Computed values

Within r2SCAN+D3(BJ)-ATM, orthorhombic Hf₂ZrTiO₈ (space group Cmm2, #35) is found to have a V/N of 12.0 Å3/atom.

Within DFT (r2SCAN), cubic K₃TeO₄Cl (space group P4̄3m, #215) is found to have a lowest optical phonon frequency at Γ (imaginary shown as negative) of 76.53 cm⁻¹.

Pd8Au2Te (space group C2/m) was studied in DFT (r2SCAN), where its reflectance at a wavelength of 450 nm equals 58 %, its reflectance at a wavelength of 550 nm equals 63 %, its reflectance at a wavelength of 633 nm equals 64 % and its reflectance at a wavelength of 650 nm equals 65 %.

Fe2IrCu (space group P4/mmm) was studied in hybrid DFT (HSE06), where its calculated bandgap equals 0.00 eV.

Ge2Si (space group Fm-3m) was studied in HISS, where its V/N equals 19.1 Å3/atom.

TlSr2CaCu2O7 (space group P4/mmm) was studied in DFT (r2SCAN), where its abs. cross section per particle volume (small sphere in water, 400–700 nm) equals 14 μm²/μm³ and its abs. cross section per particle volume (small sphere in water, 700–1350 nm) equals 17 μm²/μm³.

Within DFT (r2SCAN), cubic Pd₁₂AgB₄ (space group Im3̄, #204) is found to have a G of 27.2 GPa, an E of 77.1 GPa, a Poisson's ratio of 0.42, a density of 10.1 g/cm³, a bulk modulus of elasticity of 161 GPa and a universal anisotropy index A^U of 6.4.

hexagonal SrPt₂Cu₃ (space group P6/mmm, #191) was studied in r2SCAN+SOC, where its enthalpy of formation equals -0.36 eV per atom.